Calculated properties

Task: estimate the PBE result for delta-Ni2Al3 (P-3m1).
Answer: volume of the conventional unit cell (5 atoms) 69.40 Å³

Task: estimate the r2SCAN+U result for orthorhombic Mn₂TiO₅ (Cmc2₁, No. 36).
Answer: volume of the unit cell 368.3 Å³ and number of formula units Z 4

Q: What does PET-MAD-S 1.6+D3(BJ) (machine-learned potential) give for cubic ordered In₀.₂₅Ga₀.₇₅Sb (P-43m, No. 215)?
A: The conventional cell volume is 239.3 Å³, the number of atoms in the cell is 8 and the volume per atom is 29.91 Å³.

Task: estimate the HSE06+D3 result for cubic GeF₄ (I-43m, No. 217) (remark: doubtful: two programs disagree under rev-vdW-DF2).
Answer: conventional cell volume 164.2 Å³ and number of atoms in the cell 10

Task: estimate the r2SCAN result for Hf₃InC₂ MAX phase.
Answer: cell volume V (12 atoms) 190.8 Å³

Q: What does PBEsol give for trigonal GaAlP₂ (P3m1, No. 156)?
A: The unit-cell volume is 81.17 Å³ and the number of formula units Z is 1.

Task: estimate the HSE06 result for Si3C4 (C2/m).
Answer: unit cell volume 276.4 Å³ and number of atoms in the cell 28

Q: What does PBEsol give for monoclinic Sn₃SeS₂ (C2/m, No. 12)?
A: The volume of the conventional unit cell (12 atoms) is 294.3 Å³ and the volume per atom is 24.52 Å³.

Task: estimate the PBEsol result for cubic TiWCo₆ (Fm-3m, No. 225).
Answer: volume of the unit cell (32 atoms) 353.0 Å³ and volume per atom 11.03 Å³

Task: estimate the SevenNet-0 (machine-learned potential) result for PbSrHfZrO6 (F-43m).
Answer: unit-cell volume 582.4 Å³, number of atoms in the cell 40 and volume per atom 14.56 Å³

Task: estimate the PBEsol result for tetragonal Sr₂Li₂SiGe (P4mm, No. 99).
Answer: volume of the conventional unit cell 142.0 Å³ and number of formula units Z 1

Q: What does r2SCAN give for pyrite IrO₂?
A: The unit cell volume is 116.3 Å³ and the number of atoms in the cell is 12.

Task: estimate the r2SCAN result for Ba3RuO5 (P4/mmm).
Answer: cell volume (9 atoms) 149.8 Å³ and volume per atom 16.65 Å³

Q: What does PET-OMat-S (machine-learned potential) give for zinc-blende CdTe (F-43m)?
A: The unit cell volume is 291.1 Å³ and the number of atoms in the cell is 8.

Task: estimate the r2SCAN result for orthorhombic CaAcAsH₂ (Cmcm, No. 63).
Answer: volume of the unit cell (Z = 4) 391.4 Å³

Task: estimate the rev-vdW-DF2 result for orthorhombic PbSe (Cmcm, No. 63).
Answer: unit-cell volume (Z = 4) 229.6 Å³ and volume per atom 28.70 Å³